DFT results

HfNbC$_2$ [R$\bar{3}$m], neutral missing carbon atom (V$_{C}$) | r²SCAN with the RPA's correction | RPA-corrected E$_f$(V_C) 1.01 eV